With r2SCAN+rVV10, we obtain for non-crystalline (SnO2)0.656(GeO2)0.269(In2O3)0.075 (remark: a learned potential made the glass) a Cahill-Pohl minimum thermal conductivity at 300 K of 0.96 W/(m K), a Cahill-Pohl minimum thermal conductivity at high temperature of 1.1 W/(m K), a longitudinal speed of sound of 5.14 km/s and a transverse speed of sound of 2.67 km/s.
With r2SCAN meta-GGA, we obtain for CdZnO2 (P3m1) (at 300 K) a frequency below which heat is carried (50%) of 61 cm-1 and a frequency below which heat is carried (90%) of 137 cm-1.
Calculations on Cr2RhC (R3m) with r2SCAN meta-GGA yield a magnetic moment of 0.00 μB/atom.
Calculations on Cd2Ge2AsP2Sb (C2) with PET-OMat-S (machine-learned potential) (remark: without LO-TO splitting) yield a highest zone-center phonon of 319 cm-1.
Calculations on Y2MgTe4 (Imma) with HSE06 hybrid DFT yield a calculated band gap of 1.17 eV.
With r2SCAN meta-GGA, we obtain for Ta2WSi6 (C222) a resistivity times mean free path along worst axis of 36.5 ×10⁻¹⁶ Ω m².
With r2SCAN meta-GGA, we obtain for LiCa2SiN3 (P2_1/c) an energy above hull of 49 meV/atom, a cohesive energy of 4.74 eV/atom and a density of 2.96 g/cm³.
Calculations on electrons in Bi4SeS5 (C2/m) with HSE06 with spin–orbit coupling yield a Seebeck coefficient at 300 K (doping 1e+18 per cm³) of -398 μV/K, a Seebeck coefficient at 300 K (doping 1e+19 per cm³) of -205 μV/K and a Seebeck coefficient at 300 K (doping 1e+20 per cm³) of -72 μV/K.
With r2SCAN meta-GGA, we obtain for Y3NiAl (Pnma) a resistivity times mean free path along worst axis of 43.1 ×10⁻¹⁶ Ω m².
With r2SCAN+rVV10, we obtain for a Na(100)/BaSnO3(100) stack a shortest distance across of 2.42 Å and an interface dipole of -0.953 eV.
Calculations on CaYCuS3 (Cmcm) with r2SCAN with spin–orbit coupling yield a undoped Seebeck coefficient (a, 900 K) of -471 μV/K and a undoped Seebeck coefficient (b, 900 K) of -412 μV/K.
With r2SCAN meta-GGA, we obtain for Au2Ga (P2_1/m) a bulk modulus of 107 GPa.
Calculations on Ba2SrOs3O12 (R-3m) with r2SCAN meta-GGA yield a magnetic moment of 0.00 μB/atom.
Calculations on CB electrons in monosodium phosphoramidate (P6_3) with r2SCAN with spin–orbit coupling yield a Seebeck coefficient at 300 K (doping 1e+18 per cm³) of -406 μV/K, a Seebeck coefficient at 300 K (doping 1e+19 per cm³) of -215 μV/K and a Seebeck coefficient at 300 K (doping 1e+20 per cm³) of -69 μV/K.
Calculations on electrons in V2O5 (Cc) with HSE06 with spin–orbit coupling yield a Seebeck coefficient at 600 K (doping 1e+18 per cm³) of -648 μV/K, a Seebeck coefficient at 600 K (doping 1e+19 per cm³) of -450 μV/K, a Seebeck coefficient at 600 K (doping 1e+20 per cm³) of -257 μV/K and a Seebeck coefficient at 600 K (doping 1e+21 per cm³) of -98 μV/K.
Calculations on the (100) surface plane of Sr7Ru4O19 (C2/m) (terminated by 2 O over SrO) with r2SCAN meta-GGA yield an outer atoms move out from slab middle (O) of 0.00 Å.
With r2SCAN meta-GGA, we obtain for Li5Hf2F13 (C2/m) an energy above hull of 69 meV/atom, a cohesive energy of 5.19 eV/atom, a density of 4.69 g/cm³ and a formation energy with spin-orbit coupling of -3.589 eV/atom.
With r2SCAN meta-GGA, we obtain for Y2AgGa2 (C2/m) a nearest neighbours (Ga–Ga) of 2.54 Å, a nearest neighbours (Ag–Ga) of 2.59 Å and a nearest neighbours (Y–Ga) of 3.05 Å.
With r2SCAN meta-GGA, we obtain for Cs2EuF5 (C2/m) an energy above hull of 2 meV/atom, a cohesive energy of 4.46 eV/atom and a density of 4.89 g/cm³.
With r2SCAN meta-GGA, we obtain for Pd2Pt5B2 (P-1) a permittivity at 633 nm (ε1) of -9.4 and a permittivity at 633 nm (ε2) of 17.
Calculations on La2Pd9Ga (Cmmm) with r2SCAN meta-GGA yield a reflectance (450 nm) of 56 %, a reflectance (550 nm) of 58 %, a reflectance (633 nm) of 61 % and a reflectance (650 nm) of 61 %.
With r2SCAN meta-GGA, we obtain for MgZr2Au2 (P4/mbm) a field gradient Vzz (Mg) of 0.87 ×10²¹ V/m², a field gradient's asymmetry (Mg) of 0.00, a quadrupole coupling size (Mg) of 4.18 MHz, a highest NQR line (Mg) of 1.25 MHz, a field gradient Vzz (Zr) of 6.33 ×10²¹ V/m² and a field gradient's asymmetry (Zr) of 0.47.
With r2SCAN meta-GGA, we obtain for InGeP (P63mc) (-1.5% biaxial strain in the (11-20) plane) a density of states within about 0.2 eV of the Fermi level of 0.392 states/eV per atom.
Calculations on Sc4AgGaAl2 (R-3m) with r2SCAN meta-GGA yield a bulk modulus of 83 GPa.